First-principles data

Crystal & Space group & Case & Method & Remark & Result \\
\hline
Na$_{8}$Ga$_{2}$O$_{7}$ & P2$_{1}$/c, no. 14 & N atom occupying an O lattice site, crystallographic site 4e, x/a = 0.4, y/b = 0.7, z/c = 0.72 & r2SCAN with HSE06 band edges & - & E$_{ZPL}$ (hole capture, initial charge -1) 2.43 eV; Franck–Condon relaxation energy on hole trapping by the -1 charge state 1.04 eV; average phonon energy for hole capture in charge state -1 47 meV; lower-bound estimate of the Huang–Rhys parameter S for hole trapping in charge state -1 22.3; classical barrier ΔE$_{b}$ for non-radiative hole capture in the -1 charge state 0.46 eV; E$_{em}$ (radiative h⁺ capture, initial charge -1) 1.39 eV \\
GaN & - & W atom occupying a Ga lattice site & DD-RSH-CAM & further charges may be stable & ZPL energy for electron capture by the +3 charge state 1.88 eV; relaxation energy for electron capture in charge state +3 0.61 eV; mean phonon energy of the q → q − 1 electron-capture transition with q = +3 94 meV; Huang–Rhys factor S (lower bound, electron capture, q = +3) 6.5; classical barrier height E$_{b}$ for radiationless electron capture at defect charge +3 0.66 eV; PL band maximum ħω_max for radiative capture of a CBM electron in charge state +3 1.27 eV \\
alpha-PbO & P4/nmm, no. 129 & Pb self-interstitial & r2SCAN+rVV10 with HSE06 band edges & further charges may be stable & E$_{ZPL}$ (hole capture, initial charge 0) 1.34 eV; Franck–Condon relaxation energy on hole trapping by the 0 charge state 0.46 eV; average phonon energy for hole capture in charge state 0 31 meV; classical barrier ΔE$_{b}$ for non-radiative hole capture in the 0 charge state 0.42 eV; E$_{em}$ (radiative h⁺ capture, initial charge 0) 0.88 eV; 300 K emission peak width (FWHM) for capture of a VBM hole by the 0 charge state 0.39 eV \\
Ga$_{4}$SiO$_{8}$ & C2/m, no. 12 & antisite Ga on the Si sublattice & r2SCAN with HSE06 band edges & further charges may be stable & ZPL energy for electron capture by the 0 charge state 3.33 eV; relaxation energy for electron capture in charge state 0 1.34 eV; mean phonon energy of the q → q − 1 electron-capture transition with q = 0 68 meV; Huang–Rhys factor S (lower bound, electron capture, q = 0) 19.7; classical barrier height E$_{b}$ for radiationless electron capture at defect charge 0 0.74 eV; PL band maximum ħω_max for radiative capture of a CBM electron in charge state 0 2.00 eV \\